r2SCAN+rVV10 predicts that Ba2BiAlTe5 (Cmc21) has a volume per atom of 36.0 Å3/atom.